- InGaPAs (space group No. 160): PET-MAD-S 1.6 (machine-learned potential) conventional cell volume (hexagonal axes) 291.6 Å³, number of formula units Z 3
- LiAgS (space group Pmn21): PET-OMAD-S (machine-learned potential) conventional cell volume 102.7 Å³, number of formula units Z 2
- A15 Mo3Si (space group No. 223): DFT-r2SCAN conventional cell volume (Z = 2) 116.4 Å³
- Hf-Pt compound Hf3Pt (space group No. 223): BEEF-vdW conventional cell volume 158.7 Å³, number of formula units Z 2
- Bi3Se4Br (space group No. 12): SevenNet-l3i5 (machine-learned potential) conventional cell volume (Z = 4) 983.3 Å³
- sodium thallium oxide (NaTlO) (space group No. 12): r2SCAN+rVV10 conventional cell volume (12 atoms) 220.9 Å³
- HfCo2Sn (space group Pm-3m): PET-OMat-S (machine-learned potential) conventional cell volume 249.6 Å³, number of formula units Z 4, volume per atom 15.60 Å³
- scandium hafnium tantalum oxide (ScHfTaO6) (space group No. 102): DFT-r2SCAN conventional cell volume 217.4 Å³, number of formula units Z 2